Calculated properties

r²SCAN gives T-YTaO4 [#88] a magnetic moment per formula unit of 0.00 μB. r2SCAN+rVV10 predicts that CsPr(CO3)2 [C2/c] (remark: 4f moments left out) has a net magnetic moment of 0.00 μB/formula unit. r2SCAN+rVV10 predicts that ClO2F7 [#5] has a net moment of 0.00 μB/formula unit. r²SCAN gives Fe2PdB2 [P4/mbm] (remark: another spin order may be lower) a total spin moment per formula unit of 5.05 μB.